Computed values

mullite-type Bi$_{2}$Al$_{4}$O$_{9}$ was studied in r²SCAN, where its band edge's slope at 300 K (conduction edge at a fixed lattice) equals -0.27 meV/K, its band edge's zero point shift (conduction edge at a fixed lattice) equals -168 meV and its band edge's shift at 300 K (conduction edge at a fixed lattice) equals -212 meV.

Within r²SCAN, CsErCdTe3 (space group Cmcm) is found to have a band edge's slope at 300 K (conduction edge at a fixed lattice) of -0.19 meV/K, a band edge's zero point shift (conduction edge at a fixed lattice) of -37 meV and a band edge's shift at 300 K (conduction edge at a fixed lattice) of -81 meV.